Simulation summary

Ti3Pt2Ga3 intermetallic in P-62m was studied in r2SCAN meta-GGA, where its interband ε2 (3 eV) equals 14 and its interband ε2 (5 eV) equals 13.

Within r2SCAN+rVV10, LaAuTe in P4/nmm is found to have a formation energy of -1.3 eV per atom.

Within HSE06 + spin-orbit coupling, electrons in Hg2(H4TeO6)(H6TeO6)·2H2O in P-1 is found to have a highest power factor over relaxation time (300 K) of 11 ×10¹⁰ W/(m K² s), a highest power factor over relaxation time (600 K) of 22 ×10¹⁰ W/(m K² s) and a highest power factor over relaxation time (900 K) of 29 ×10¹⁰ W/(m K² s).

Within r2SCAN meta-GGA, CaPdAsO6 in P312 is found to have a plasma frequency of 0.98 eV, a rms Fermi velocity of 0.92 ×10⁵ m/s, a resistivity times mean free path of 51.4 ×10⁻¹⁶ Ω m², a lowest plasma frequency of 0.94 eV, a highest plasma frequency of 1.03 eV and a resistivity times mean free path along best axis of 47.8 ×10⁻¹⁶ Ω m².

Within GGA-PBEsol, a neutral vacancy on the Y sublattice in YAg5 intermetallic in F-43m (24-atom cell) is found to have a density of states within about 0.4 eV of the Fermi level of 0.467 states/eV per atom.

In experiments on Ni5Al3 (Cmmm), the density is 6.7 g/cm³. Ni5Al3 intermetallic in Cmmm was studied in r2SCAN meta-GGA, where its density equals 6.85 g/cm³, its energy above competing phases equals -4 meV/atom, its cohesive energy equals 4.81 eV/atom and its states at Fermi level equals 0.48 per eV per atom.

Cr (110)/orthorhombic perovskite-type CaTiO3 (100) was studied in r2SCAN+rVV10 with HSE06 band edges, where its electron barrier equals 0.0675 eV.

Sc3CoAg2 intermetallic in Cmmm was studied in HISS, where its volume equals 18 Å³ per atom.

titanium gallium carbide (Ti3GaC) in P2/m was studied in r2SCAN meta-GGA, where its electrons per atom (filled shells, C 2p) equals 3.4 and its band centre from the Fermi level (filled shells, C 2p) equals -3.82 eV.

Within r2SCAN meta-GGA, lead magnesium tungstate in Fm-3m (remark: without LO-TO splitting) is found to have a highest zone-center phonon frequency of 849 cm⁻¹.

Within GGA-PBEsol, AlB2-type niobium diboride in P6/mmm (-0.8% biaxial strain in the (10-10) plane) is found to have a lowest optical phonon at the zone centre (negative if imaginary) of 439.4 cm⁻¹.

Within r2SCAN meta-GGA, BaCaMg2Pd intermetallic in P4/mmm is found to have a nearest neighbours (Mg–Pd) of 2.67 Å, a nearest neighbours (Ca–Pd) of 2.71 Å and a nearest neighbours (Ba–Ca) of 3.77 Å.

Within r2SCAN+rVV10, C2H6NaO3PSe in P21/c is found to have a bulk modulus of 10 GPa.

Within r2SCAN+rVV10, plutonium sesquiselenide in Pnma is found to have a magnetisation of 0.91 T and a spin polarisation at Fermi level of 100 %.

Within r2SCAN meta-GGA, Sr8Ag in I4/mmm is found to have an electrons outside the atoms per formula unit of 0.25.

The (011) surface plane of cesium dysprosium zinc selenide (CsDyZnSe3) in Cmcm (outermost layer Zn, subsurface Se, Se, Se and Cs, from the bulk band edges) was studied in r2SCAN+rVV10 (remark: 4f levels left out), where its surface electron affinity equals 2.9 eV.